compound; symmetry; theory; remark; result
Al3O4; No. 15; r²SCAN; -; total spin moment 0.00 μB/formula unit
Co2Mn3SiO10(OH)2; No. 10; r²SCAN+rVV10; -; magnetic moment 0.00 μB/formula unit
Ba9Bi2Te6; No. 63; r²SCAN+rVV10; -; total magnetic moment per formula unit 0.00 μB
MoPd3Pt3; No. 176; r²SCAN; -; magnetic moment per formula unit 0.00 μB
AlIr2O6; No. 136; r²SCAN; -; magnetic moment 0.00 μB/formula unit
LiVNbO4; P4322; GGA-PBEsol; not the ground state; net moment per formula unit 2.91 μB
CaPSe3; No. 14; GGA-PBE; -; magnetic moment per formula unit 0.00 μB
FeB-type LaSi; -; vdW-DF-cx; -; magnetic moment 0.00 μB per formula unit
Th3Pd3Sb4; No. 220; r²SCAN; -; magnetic moment 0.00 μB per formula unit
La10MgGa9O30; P-1; r²SCAN; -; total magnetic moment 0.00 μB per formula unit
Y3Bi2Te; No. 164; r²SCAN+rVV10; -; net magnetic moment 0.00 μB/formula unit
post-perovskite CaPtO3; -; r²SCAN+rVV10; -; magnetic moment 0.00 μB per formula unit
ZnMn3O7; No. 148; r²SCAN; the magnetic order is undecided; net moment per formula unit 9.00 μB
W3N5H3; No. 160; r²SCAN; -; total magnetic moment 0.00 μB/formula unit
AgCd2F6; No. 12; r²SCAN; -; magnetic moment per formula unit 0.00 μB
HgTa3O7F3; No. 38; HSE; -; magnetic moment per formula unit 0.00 μB
C4H24Cl2N8NiO8Te4; P-1; rVV10; another spin order may be lower; total magnetic moment per formula unit 1.58 μB
Mo4MnFeB4; No. 83; GGA-PBEsol; another spin order may be lower; net magnetic moment 3.88 μB/formula unit
Be2B2O5; No. 43; r²SCAN; -; total spin moment per formula unit 0.00 μB
K2SrNiN6O12; Fm-3; BLYP; -; net moment 2.00 μB per formula unit
Ca2AuP; No. 11; r²SCAN+rVV10; -; total magnetic moment per formula unit 0.00 μB
MgOs3B4; No. 63; GGA-PBE; -; net magnetic moment per formula unit 0.00 μB
TlCdPaBr6; P-31c; r²SCAN+rVV10; -; total magnetic moment per formula unit 2.00 μB
Co3PdNi6; No. 11; HSE; another spin order may be lower; total spin moment 11.02 μB per formula unit
Na2Li; No. 129; r²SCAN; -; magnetic moment 0.00 μB/formula unit
Ti5Se8; No. 12; r²SCAN; -; total magnetic moment 0.00 μB/formula unit
PdCo2Pt5Ni2; P2/m; HSE; another spin order may be lower; net magnetic moment 9.26 μB per formula unit
Pu2Si3; Cmcm; r²SCAN; -; total spin moment 0.00 μB per formula unit
Lu2Ir3B6; No. 65; r²SCAN; -; total magnetic moment 0.00 μB/formula unit
PbSnTe2; No. 166; r²SCAN+rVV10; -; magnetic moment per formula unit 0.00 μB
La5MnOs3O16; P-1; PBE+U; other calculations of this phase find no net moment; net moment per formula unit 2.10 μB
Pb2Os(CN)4; I4/mmm; r²SCAN; -; total spin moment 0.00 μB per formula unit